* Lu2Cd(NO3)8 in I-4, start: r²SCAN: G₀W₀@r2SCAN smallest direct quasiparticle gap from G0W0 on top of r2SCAN 7.78 eV, difference between the direct and fundamental band gaps (G0W0 from r2SCAN) 0.00 eV